At the HSE06 level, Fe4B6O12S (space group Cm, No. 8) shows a calculated band-gap energy of 3.55 eV.

At the r²SCAN level, Ca2IrPtZn (space group Imm2, No. 44) shows a calcium 3d density of states at the Fermi energy per eV per calcium atom of 0.16, an iridium 5d density of states at the Fermi energy per eV per iridium atom of 0.35, a platinum 5d density of states at the Fermi energy per eV per platinum atom of 0.14 and a zinc 3d density of states at the Fermi energy per eV per zinc atom of 0.011.

According to HSE06, holes in cubic perovskite NdAlO3 (space group Pm-3m) has a 600 K Seebeck coefficient when doped to 1e+18 carriers per cubic centimeter of 731 μV K⁻¹, a 600 K Seebeck coefficient when doped to 1e+19 carriers per cubic centimeter of 533 μV K⁻¹, a 600 K Seebeck coefficient when doped to 1e+20 carriers per cubic centimeter of 337 μV K⁻¹ and a 600 K Seebeck coefficient when doped to 1e+21 carriers per cubic centimeter of 159 μV K⁻¹.

According to r²SCAN, Nb2Mn3Fe (space group P63/mmc) has a Nb 4d electron count per atom (filled states) of 4.4, a band center ε_4d − EF of occupied Nb states of -2.29 eV, a Mn 3d electron count per atom (filled states) of 5.8, a band center ε_3d − EF of occupied Mn states of -2.35 eV, a Fe 3d electron count per atom (filled states) of 6.8 and a band center ε_3d − EF of occupied Fe states of -2.37 eV.

At the r2SCAN+SOC level, a Ge substitutional on Al (Ge_Al) in ZrNbAlC (space group P6_3mc, No. 186) (1-in-8 replacement) shows a D(E) averaged from about 0.4 eV below to about 0.4 eV above EF of 0.336 states/eV per atom.

According to r2SCAN+rVV10, SrMgCdBr6 (space group P-31c, No. 163) has an in-plane (ab) electron effective mass of 0.39 m_e and a me*[001] of 0.45 m_e.

According to r2SCAN+rVV10, C11H16N2O6Zn (space group P1, No. 1) has an electron DOS effective mass of 9.4 m_e, a conduction-band effective DOS at 300 K of 7.3e+20 per cm³, an energy of the next conduction band above the lowest one of 0.37 eV, a hole effective mass of 5.7 m_e, a valence-band density-of-states effective mass of 8.4 m_e and a VB effective density of states at 300 K of 6.1e+20 per cm³.

At the WC level, CdFeC2O6 (space group R-3) (spins ferromagnetic) (remark: doubtful: it includes the strain energy of another functional's geometry) shows a formation energy from the elements of -1.30 eV/atom.

At the r2SCAN+rVV10 level, C5H5O3N (space group P-1, No. 2) shows an effective mass of electrons at an angle of 7° to [01−1] of 2.3 m_e, an effective mass of electrons at an angle of 13° to [110] of 8.1 m_e and an electron effective mass at 29° from the normal to the bc plane of 30 m_e.

According to r²SCAN, Ca2Pd (space group Pnma, No. 62) has a ⟨ε2^inter⟩ (800–2500 nm) of 34.

At the r2SCAN with HSE06's shift level, a-Si0.62B0.21Al0.17O1.81 (remark: a learned potential made the glass) shows a calculated E_Tauc of 7.14 eV and an index of refraction at 633 nm of 1.484.

At the r2SCAN+rVV10 level, Y6ScTe8 (space group Fm-3m) shows a L* of 46, a CIELAB a* (+ red, − green) of 0.00, a yellowness (b*) of -16 and a C*ab of 16.

At the PBEsol level, a (110) film of Ti2MoMn3 (about 8 Å thick) shows a length of lattice vector a of 4.162 Å, a b-axis lattice constant of 8.834 Å, a mean nearest-neighbor separation of 2.491 Å and a thickness t measured between outermost atomic centres of 6.336 Å.

According to r2SCAN+U, CeCrBO5 (space group C2/c, No. 15) has a mean atomic volume of 10.3 Å³ per atom.

At the r²SCAN level, Sc2Pd4ZnSn (space group R-3m, No. 166) shows a first-neighbor distance r(Sc–Pd) of 2.69 Å, a first-neighbor distance r(Pd–Zn) of 2.71 Å and a first-neighbor distance r(Pd–Sn) of 2.81 Å.

At the r²SCAN level, Ga3NAs2 (space group I-4m2) shows a lowest zone-center optical phonon frequency (negative if imaginary) of 73.65 cm^-1.